SevenNet-0 (machine-learned potential) gives MoTiNb2 (space group Fm-3m) a cell volume V of 275.0 Å³ and a number of formula units Z of 4.
PET-OMat-S (machine-learned potential) predicts that Mo6W4TiZr (space group C2/m) has a cell volume V of 391.0 Å³ and a number of formula units Z of 2.
r²SCAN gives Na2Pt2B (space group P4/mbm) a cell volume V (Z = 2) of 159.9 Å³.
r2SCAN+D4 gives Ga3AlTeSe3 (space group Cm) a cell volume V of 844.2 Å³, a number of formula units Z of 4 and a volume per atom of 26.38 Å³.